Computed values

We ran r²SCAN on O and Te on each other's sites in γ-TeO2 (P212121) (charge: 0) (remark: ends as another defect, in which an exchanged atom lies far from the site that it was given) and found that its energy required to interchange two atoms on nearby lattice sites is 6.26 eV.

When the La–Se exchange defect in Th3P4-type La3Se4 (charge: 0) is calculated with r²SCAN+rVV10, the energy required to interchange two atoms on nearby lattice sites is 6.01 eV.